DFT results

Ca3TiTa3N8 in R-3m, rhombohedral
functional: r2SCAN
Im ε_inter at ħω = 0.5 eV: 12
Im ε_inter at ħω = 0.75 eV: 2.3
Im ε_inter at ħω = 1 eV: 2.3
Im ε_inter at ħω = 1.25 eV: 0.37
Im ε_inter at ħω = 1.5 eV: 0.17
Im ε_inter at ħω = 2 eV: 0.54

YAu6Sn in C2/m, monoclinic
functional: r2SCAN
Im ε_inter at ħω = 0.5 eV: 55
Im ε_inter at ħω = 0.75 eV: 78
Im ε_inter at ħω = 1 eV: 66
Im ε_inter at ħω = 1.25 eV: 57
Im ε_inter at ħω = 1.5 eV: 41
Im ε_inter at ħω = 2 eV: 23

Ti2Ta6W in P-3m1
functional: r2SCAN
Im ε_inter at ħω = 3 eV: 17
Im ε_inter at ħω = 5 eV: 18

MgCu4Al in F-43m, cubic
functional: r2SCAN
Im ε_inter at ħω = 0.5 eV: 61
Im ε_inter at ħω = 0.75 eV: 24
Im ε_inter at ħω = 1 eV: 13
Im ε_inter at ħω = 1.25 eV: 9.3
Im ε_inter at ħω = 1.5 eV: 11
Im ε_inter at ħω = 2 eV: 23